Calculated properties

Calculations on Sr2RuTaO6 [Fm-3m] with r²SCAN yield a magnetic moment of 0.1 μB per atom.
With r²SCAN+rVV10, we obtain for R-3m PtCoO2(0001) on F-43m SiGe(110), fit 2 a shortest distance across of 2.21 Å and an interface dipole of 0.648 eV.